First-principles data

With r2SCAN shifted to the HSE06 gap, we obtain for CrY3S6 in Pnnm a static refractive index n(0) of 2.78, a high-frequency dielectric constant of 7.73, a n(589 nm) of 3.17, a birefringence in the long-wavelength limit of 0.056, a Δn at 589 nm of 0.092 and a direct absorption onset at α = 1 μm⁻¹ of 1.97 eV.